DFT results

formula	space group	functional	result
NaPd3H2	P4/mmm	r²SCAN	unit-cell volume 69.84 Å³; number of formula units Z 1
Hg3Cd2SSeTe3	Cm, #8	r²SCAN	unit-cell volume (20 atoms) 639.4 Å³; volume per atom 31.97 Å³